Calculated properties

PbBiO₂F (space group P2₁/m, no. 11), temperature: 300
functional: PET-MAD, anharmonic (SCPH), at 300 K, on a structure that the potential relaxed and DFT didn't
volume at 300 K from SCPH with a machine-learned potential: 18.29 A^3/atom

Na₄Ag₂Se₃ (space group Imm2, no. 44), temperature: 300
functional: PET-MAD, anharmonic (SCPH), at 300 K, on a structure that the potential relaxed and DFT didn't
volume at 300 K from SCPH with a machine-learned potential: 26.81 A^3/atom

AgPb₂SbTe₄ (space group Cmmm, no. 65), temperature: 300
functional: PET-OMAD, anharmonic (SCPH), at 300 K (on a structure that the potential relaxed and DFT didn't)
volume at 300 K from SCPH with a machine-learned potential: 31.08 A^3/atom